Simulation summary

Compound, Symmetry, Theory, Remark, Result
Ti2Ni2Sn, P4_2/mnm, r2SCAN meta-GGA, -, magnetic moment 0.00 μB/formula unit
MnNiAl2, P4/mmm, r2SCAN meta-GGA, -, total magnetic moment 2.95 μB per formula unit
LaMnSbO6, P312, HISS, other calculations of this phase find no net moment, total spin moment 3.00 μB/formula unit
Mn2Si, Immm, r2SCAN meta-GGA, -, magnetic moment 0.00 μB per formula unit
Sc5In, Amm2, r2SCAN meta-GGA, -, net magnetic moment per formula unit 0.00 μB
KLaFeBiO6, F-43m, PW91, another spin order may be lower, total spin moment per formula unit 2.91 μB
Sr2TaMoO6, I4/m, r²SCAN+rVV10, -, total spin moment 0.00 μB per formula unit
Nb4HTe2, P-4m2, r²SCAN+rVV10, -, total spin moment 0.00 μB per formula unit